Compound	Symmetry	Method	Result
Al3LiFr2F12	R-3m	r²SCAN	hole effective mass mh* in the (001) plane 16 m_0; hole effective mass along c 34 m_0
CrTi4Sb2	I4/mcm	r²SCAN	partial DOS of Ti 3d states at EF per eV and Ti atom 0.38; partial DOS of Cr 3d states at EF per eV and Cr atom 0.22; partial DOS of Sb 5s states at EF per eV and Sb atom 0.004; partial DOS of Sb 5p states at EF per eV and Sb atom 0.065
FeHo2C4	Ibam	r²SCAN	total magnetic moment without the 4f contribution 0.00 μB per formula unit
Ac2OC2N4	C2/c	r²SCAN	energy separation between the two highest valence bands 0.00 eV